| compound | space group | system | method | formation energy with the Fermi level at midgap [eV] |
|---|---|---|---|---|
| orthorhombic Cd4OS3 | Pmn2_1, no. 31 | N_O, growth conditions giving the lowest defect formation energy | r2SCAN with HSE06 band edges | 3.09 |